Computed values

- MgAg$_{2}$ (Fd$\bar{3}$m, no. 227): EAM (force field) unit cell volume (Z = 8) 468.9 Å³
- Bi$_{6}$Te$_{5}$Se (P3m1, no. 156): GFN1-xTB (tight binding) cell volume V 361.0 Å³, number of atoms in the cell 12
- TaTi$_{5}$Fe$_{4}$Cu$_{2}$ (I4/mmm, no. 139): MACE-MPA-0 (machine-learned potential) unit cell volume 328.2 Å³, number of formula units Z 2
- CsO$_{3}$I (R3m, no. 160): DFT (PBEsol) conventional cell volume (hexagonal axes, 15 atoms) 293.2 Å³
- NbCu2 (P6/mmm): HISS+SOC cell volume V 40.73 Å³, number of atoms in the cell 3
- Sn2CO2 (I-4m2): PBE+D3(BJ) conventional cell volume (Z = 2) 144.8 Å³
- Ni$_{5}$Pt$_{2}$Ga$_{2}$ (C2/m, no. 12): DFT (r2SCAN) volume of the conventional unit cell (Z = 2) 221.4 Å³, volume per atom 12.30 Å³
- NaIn$_{2}$ (P6$_{3}$/mmc, no. 194): DFT (r2SCAN) conventional cell volume (6 atoms) 158.8 Å³
- Ru$_{5}$Pt$_{4}$ (I4/mmm, no. 139): SevenNet-l3i5 (machine-learned potential) conventional cell volume 263.3 Å³, number of atoms in the cell 18
- Li3Bi5(PO4)6 (P1): hybrid DFT (HSE06) conventional cell volume 519.8 Å³, number of formula units Z 1, volume per atom 13.68 Å³
- C$_{9}$H$_{10}$O$_{2}$ (P2$_{1}$, no. 4): r2SCAN+rVV10 cell volume 369.6 Å³, number of atoms in the cell 42
- Sr2SiGeO6 (P21): DFT (PBEsol) unit-cell volume 288.6 Å³, number of atoms in the cell 20
- Ta (Pm-3n): DFT-LDA conventional cell volume (8 atoms) 141.2 Å³
- TaTi$_{2}$W$_{3}$ (P4/mmm, no. 123): TPSS unit cell volume 97.04 Å³, number of formula units Z 1
- CaSnWO$_{6}$ (P312, no. 149): MACE-MPA-0 (machine-learned potential) unit cell volume 126.2 Å³, number of atoms in the cell 9, volume per atom 14.03 Å³
- HfSi$_{4}$C$_{3}$Ge$_{2}$ (P3m1, no. 156): DFT (PBEsol) unit cell volume (Z = 1) 137.2 Å³, volume per atom 13.72 Å³